DFT results

According to GGA-PBE, lithium hydride (P6_3/mmc, hexagonal) has a magnetic moment of 0.00 μB per formula unit.
At the r²SCAN+U level, Pd7AgO12 (P2/m, monoclinic) shows a magnetic moment of 0.00 μB per formula unit.
According to r²SCAN, Rh2RuCo3 (R32, rhombohedral) has a magnetic moment of 8.31 μB per formula unit.
At the r²SCAN+U+rVV10 level, O1-nickel dioxide shows a magnetic moment of 0.00 μB per formula unit.